{"compound": "lithium aluminum selenide (LiAlSe₂)", "space_group": "Pna2₁", "method": "derived from AMSET without the carriers' screening of phonons (r2SCAN's bands fitted to HSE06's, with spin-orbit coupling), and from the phonons' Boltzmann equation (r2SCAN)", "figure of merit zT at 600 K and optimal electron doping, with κ_l scaled from its 300 K value": 0.083}